Computed values

RPBE predicts that zinc-blende ZnSe (space group F-43m) has a formation energy of -0.7 eV per atom. Measurements on ZnSe (F-43m) find a formation enthalpy of -163 kJ/mol.
r²SCAN gives monoclinic ScTiMo2C3 (space group Cm) a formation energy of -0.5 eV per atom.
r²SCAN predicts that infinite-layer CaCuO2 has a formation energy of -2.0 eV per atom.
r2SCAN+rVV10 gives bismuthinite (Bi2S3) (space group Pnma) a formation energy of -0.5 eV per atom. When Bi2S3 (Pnma) is measured, the formation enthalpy is -143.1 kJ/mol (orthorhombic, 298 K).
GGA-PBEsol predicts that monoclinic Mg2Zn2Cd2S4TeSe (space group Cm) (1 + 1 superlattice) has a formation energy of -0.8 eV per atom.
r2SCAN+rVV10 predicts that orthorhombic Rb4Cu2BiAs (space group Amm2) has a formation energy of -0.4 eV per atom.
r²SCAN gives orthorhombic ZrMnFe (space group Imma) a formation energy of -0.1 eV per atom.
r²SCAN predicts that CaLaRu4P4 (space group Cmmm) has a formation energy of -1.1 eV per atom.
r²SCAN predicts that Y4Ir7Si6 (space group Im-3m) has a formation energy of -1.1 eV per atom.
r2SCAN+D3(BJ) predicts that orthorhombic Ti3InN (space group Cmmm) has a formation energy of -1.0 eV per atom.
r²SCAN gives SnTaS2 (space group P63/mmc) a formation energy of -0.9 eV per atom.
r2SCAN+rVV10 predicts that Rb3Ac3ThSe8 (space group R-3m) has a formation energy of -2.1 eV per atom.